Simulation summary

HfTa(AsO4)3 [R3c] | r2SCAN | energy above the convex hull 0.0 meV/atom | energy of cohesion 5.49 eV atom⁻¹ | crystal density 4.60 g/cm3 | formation enthalpy with spin-orbit coupling -2.136 eV atom⁻¹
TiIrPdGa [I-4m2, tetragonal] | r2SCAN | average partial charge on titanium by Bader partitioning 1.53 e | average partial charge on iridium by Bader partitioning -1.30 e | average partial charge on palladium by Bader partitioning -0.63 e | average partial charge on gallium by Bader partitioning 0.40 e
La2IrGa10 [I4/mmm, tetragonal] | r2SCAN | total DOS at the Fermi energy calculated with SOC 0.29 per eV per atom
Sc4MnPt5 [P4/mmm, tetragonal] | r2SCAN | bulk modulus 154 GPa
Ag13(AsO4)3I4 [P2_1/m, monoclinic] | r2SCAN | energy above the convex hull 8 meV/atom | energy of cohesion 3.30 eV atom⁻¹ | crystal density 6.57 g/cm3 | formation enthalpy with spin-orbit coupling -0.633 eV atom⁻¹
Sr2MnNbO6 [C2/m, monoclinic] | r2SCAN + SOC | orbital moment μL of Mn for spins parallel to [0.57 0 1] -0.026 Bohr magnetons | orbital magnetic moment of manganese with spins along the b axis -0.005 Bohr magnetons
Mg5Pd10Si16 [F-43m] | r2SCAN + SOC (remark: The undoped crystal's own electrons and holes change the coefficient by 10 μV/K or more up to 10²¹ per cm³ at 300 K, up to 10²¹ at 600 K and up to 10²¹ at 900 K, and the second set's often at heavier doping and lower temperature too. Those values, of which some even have their sign reversed, hang on the overlap, and on giving electrons and holes the same relaxation time. HSE06 gives these bands no gap) | Seebeck coefficient α at room temperature without doping -73 μV K⁻¹ | Seebeck coefficient α at 600 K without doping -51 μV K⁻¹ | Seebeck coefficient α at 900 K without doping -44 μV K⁻¹
Cu2SnTe3(010)/t-ZrO2(001) junction, lattice match 3 | r2SCAN+rVV10 | minimum atom–atom distance between film and substrate 2.97 Å | dipole potential step across the interface -0.161 eV
AlTi3N4 [Pm-3m, cubic], (210) face, a half-occupied layer of Ti2N2 termination above AlTiN2 | r2SCAN | mean specific surface energy 2.14 J/m^2 | mean direction-averaged surface stress (tensile positive) 2.2 N/m
TeSe3O [P1], electrons | HSE06 + SOC | absolute Seebeck coefficient S(T = 900 K) at doping level N = 1e+18 cm⁻³ -744 μV K⁻¹ | absolute Seebeck coefficient S(T = 900 K) at doping level N = 1e+19 cm⁻³ -546 μV K⁻¹ | absolute Seebeck coefficient S(T = 900 K) at doping level N = 1e+20 cm⁻³ -347 μV K⁻¹ | absolute Seebeck coefficient S(T = 900 K) at doping level N = 1e+21 cm⁻³ -147 μV K⁻¹
skutterudite RhSb3 | r2SCAN-L | theoretical band gap 0.00 eV
SrCaOTe [P63mc] | HISS | Debye characteristic temperature from elastic data 240.1 K
Ca2GeO4 [Pnma, orthorhombic], (100) face | r2SCAN | surface IP 4.79 eV
NpOBr2 [Cm] | r2SCAN+rVV10 | EFG tensor eigenvalue Vzz for O -3.13 ×10²¹ V/m² | oxygen electric field gradient (EFG) asymmetry parameter 0.24 | absolute value of the nuclear quadrupole coupling constant of oxygen 1.94 MHz | highest NQR transition frequency for O 0.575 MHz
LuNiOsSi2 [I-4m2, tetragonal] | r2SCAN | average partial charge on lutetium by Bader partitioning 1.72 e | average partial charge on nickel by Bader partitioning -0.37 e | average partial charge on osmium by Bader partitioning -2.04 e | average partial charge on silicon by Bader partitioning 0.35 e
Ta2NbSb [P4_2/mmc, tetragonal] | PBEsol | lowest zone-center optical phonon frequency (negative if imaginary) 91.49 cm-1 | phonon resistivity ρph perpendicular to c at room temperature 54.25 micro-ohm cm | phonon contribution to the c-axis resistivity at room temperature 47.74 micro-ohm cm | λep 0.294 | mean free path of electrons at room temperature 6.421 nm
Zn5SeS4 [I-4m2], holes | HSE06 + SOC | absolute Seebeck coefficient S(T = 900 K) at doping level N = 1e+18 cm⁻³ 718 μV K⁻¹ | absolute Seebeck coefficient S(T = 900 K) at doping level N = 1e+19 cm⁻³ 520 μV K⁻¹ | absolute Seebeck coefficient S(T = 900 K) at doping level N = 1e+20 cm⁻³ 327 μV K⁻¹ | absolute Seebeck coefficient S(T = 900 K) at doping level N = 1e+21 cm⁻³ 153 μV K⁻¹
Pd2InGa2 [P-3m1, trigonal] | r2SCAN | interband ε2 averaged over 800–2500 nm 17
BaPd2Si [R-3m, rhombohedral] | r2SCAN | unscreened free-carrier plasma energy ħω_p 5.81 eV | lowest of the three principal unscreened plasma energies 1.89 eV | lowest-energy plasmon 10.71 eV | quasi-static Q_LSPR (−ε1/ε2) at 633 nm 0.24 | fraction of incident sunlight absorbed by an opaque specimen 39 % | luminous transmittance of a 10 nm thick film 40 %
NiRh2F12 [P-1] | r2SCAN+U+rVV10 | layer height h from lowest to highest nucleus 6.98 Å | bulk interlayer spacing 7.93 Å | closest interlayer contact distance 2.78 Å
Cu2ZnGeSe2S2 [Pmn2_1, orthorhombic] | HSE06 + SOC | S_undoped(900 K) with DOS scattering -788 μV K⁻¹
Sb2AsS2 [C2/m, monoclinic], P_S, Wyck. 4i, x/a = 0.2, y/b = 0, z/c = 0.74 | HSE06 | (0/−) charge transition level above the VBM 0.00 eV | (0/−) charge transition level below the CBM 0.64 eV
CrNi9Ge2 [P4/mmm, tetragonal] | r2SCAN | lightness (L*) 84 | a* 0.00 | CIE b* 4 | C* (CIELAB color) 4
Ag3O2(CO3)2 [P2_1/c, monoclinic] | r2SCAN | largest sphere-integrated spin magnetic moment 0.17 Bohr magnetons | energy of the most stable non-altermagnetic spin configuration with respect to the most stable altermagnetic one -3.9 meV per magnetic atom